{"compound": "BaS2", "space_group": "I4/mcm", "method": "r²SCAN+rVV10", "⟨V_Bader⟩(Ba) [Å³]": 26.3, "⟨V_Bader⟩(S) [Å³]": 27.7}
{"compound": "La₂Rh₂Al", "space_group": "C2/c", "method": "r2SCAN", "average imaginary part of the interband relative permittivity (800–2500 nm)": 41}
{"compound": "CsCdMnCl₆", "space_group": "C2", "method": "r²SCAN+U+rVV10", "chlorine 3p occupation number per atom": 5.6, "mean energy of the filled chlorine 3p states measured from the valence band edge [eV]": -1.81}
{"compound": "silicon(IV) sulfide", "system": "2D sheet, double layer, interlayer rotation 180°, S–S eclipsed across the interface", "method": "r²SCAN+D4", "interlayer binding energy E_b of the two sheets [J/m2]": 0.155}
{"compound": "GdCdTiSbO7", "space_group": "Imma", "method": "r2SCAN", "electron density-of-states effective mass [mₑ]": 1.9, "conduction band effective density of states N_c at 300 K [cm^-3]": 6.6e+19, "energy difference from the first conduction band to the next with the same spin [eV]": 0.23, "m_h [mₑ]": 3.3, "hole density-of-states effective mass [mₑ]": 4.8, "effective DOS N_v (T = 300 K) [cm^-3]": 2.6e+20}
{"compound": "BaMg2As2", "space_group": "I4/mmm", "method": "PET-MAD-S 1.6 (machine-learned potential)", "average κ_L at 300 K [W m⁻¹ K⁻¹]": 2.922, "κ_L (⊥ c, 300 K) [W m⁻¹ K⁻¹]": 3.687, "κ_L,c(300 K) [W m⁻¹ K⁻¹]": 1.393, "directionally averaged lattice thermal conductivity at 300 K without isotope scattering [W m⁻¹ K⁻¹]": 3.074}
{"compound": "Nb6TeS", "space_group": "P-3", "system": "3 + 3 superlattice", "method": "HSE06", "theoretical band gap E_g [eV]": 0.00}
{"compound": "Sc₂AgSn", "space_group": "Fm3̄m", "method": "LDA", "lowest optical phonon frequency at Γ (imaginary shown as negative) [cm-1]": 86.79}
{"compound": "TlFeCl₅", "space_group": "P1̄", "method": "r²SCAN+U+rVV10", "electron effective mass along a direction 16° from [011] [mₑ]": 1.8, "conduction-band effective mass 26° off the bc-plane normal [mₑ]": 3.3, "electron effective mass along a direction 24° from [110] [mₑ]": 13}
{"compound": "Ba₂SrPbS₄", "space_group": "Imma", "method": "r²SCAN+rVV10", "hull distance [meV per atom]": 18, "cohesive energy (E_coh) [eV/atom]": 4.73, "calculated density [g/cm3]": 4.89, "formation energy E_f calculated with spin–orbit coupling (SOC) [eV/atom]": -1.969}
{"compound": "C3H7NO2", "space_group": "Pna21", "method": "r²SCAN+rVV10", "nitrogen 2p occupation number per atom": 4.0, "mean energy of the filled nitrogen 2p states measured from the valence band edge [eV]": -6.73}
{"compound": "ruthenium (0001) on scandium phosphate (100)", "method": "r²SCAN+rVV10", "remark": "this method failed a lab check: a work of adhesion's change between two substrates", "interfacial work of separation [J/m2]": 0.930, "adhesion work (no more than twice the surface energy of the metal) [J/m2]": 0.927, "angle of contact [degrees]": 136}
{"compound": "La2MgHfO6", "space_group": "P21/c", "system": "at 600 K", "method": "r2SCAN", "median MFP of heat-carrying phonons [nm]": 25, "median group velocity v_g of the heat carriers [km s⁻¹]": 2.9, "median relaxation time τ of the heat carriers [ps]": 6.9}
{"compound": "ScNb₂Pd", "space_group": "Pmma", "method": "r2SCAN", "calculated density [g/cm3]": 7.80, "energy above the convex hull of competing phases [meV per atom]": 9, "cohesive energy (E_coh) [eV/atom]": 5.69, "N(E_F) [per eV per atom]": 0.98}
{"compound": "α-dicobalt silicide", "system": "isolated Bi solute atom", "method": "r2SCAN", "remark": "it replaces Si", "E_sol at the solubility limit [eV]": 3.41, "solute-induced volume change [Å³ per solute atom]": 13.5}
{"compound": "Cs2LaPrSe4", "space_group": "P2/m", "method": "r²SCAN+rVV10", "remark": "4f levels left out", "hull distance [meV per atom]": 1, "calculated density [g/cm3]": 5.07}